{"compound": "O6Ru2Ti", "space_group": "P21212", "method": "r2SCAN meta-GGA", "unit cell volume [Å³]": 190.4, "number of atoms in the cell": 18}
{"compound": "CdHg3SeTe3", "space_group": "P4/mmm", "method": "DFT (PBEsol)", "unit-cell volume [Å³]": 208.8, "number of formula units Z": 1}
{"compound": "CaRu5Zr4", "space_group": "P4/mmm", "method": "r2SCAN meta-GGA", "unit cell volume (Z = 1) [Å³]": 178.4, "volume per atom [Å³]": 17.84}
{"compound": "O8Si3Sn", "space_group": "Immm", "method": "MACE-MPA-0+D3(BJ) (machine-learned potential)", "unit cell volume [Å³]": 217.3, "number of formula units Z": 2}
{"compound": "NaAgFe2O4", "space_group": "P21", "method": "r2SCAN+U", "unit cell volume [Å³]": 220.0, "number of formula units Z": 2, "volume per atom [Å³]": 13.75}
{"compound": "indium mononitride", "space_group": "P42/mnm", "method": "PET-MAD-S 1.6 (machine-learned potential)", "unit cell volume (Z = 4) [Å³]": 129.7, "volume per atom [Å³]": 16.21}
{"compound": "AlGaS4Sr", "space_group": "I222", "method": "HSE06 hybrid DFT", "cell volume V (14 atoms) [Å³]": 333.0, "volume per atom [Å³]": 23.78}
{"compound": "CdCsTl3", "space_group": "P4/mmm", "method": "r2SCAN meta-GGA", "cell volume V [Å³]": 356.2, "number of atoms in the cell": 10}